Computed values

| Formula | Space group | Functional | Remark | ΔE_mix vs. P21/m Ca2ZnNAs and P21/m Cd2ZnNAs [meV per atom] |
|---|---|---|---|---|
| CaCdZnNAs | P21/m | r2SCAN | doubtful: the cell and its end members may not have kept one structure | -57.45 |